Simulation summary

Compound & Symmetry & Method & Result \\
\hline
SrMn(PO$_4$)$_2$ & P-1, #2 & r2SCAN+U & DOS effective mass m$_d$* of the conduction band 8.5 m_e; N$_C$ (300 K) 6.2e+20 cm⁻³; gap to the next-higher conduction band in the same spin channel 0.06 eV; ΔE from CBM to opposite-spin CBM 1.42 eV; effective hole mass 4.4 m_e; hole density-of-states effective mass 4.9 m_e \\
CuPtF$_6$ & P-1, #2 & DFT-HSE06 & computed band gap E$_g$ 3.54 eV \\
Sr2CuSn6 & Amm2 & DFT-r2SCAN & σ$_{abs}$/V for a small spherical nanoparticle in water at λ = 400–700 nm 20 μm²/μm³; σ$_{abs}$/V for a small spherical nanoparticle in water at λ = 700–1350 nm 3.6 μm²/μm³ \\
ScFeAl & Amm2, #38 & DFT-r2SCAN & V/N 16.2 A^3/atom \\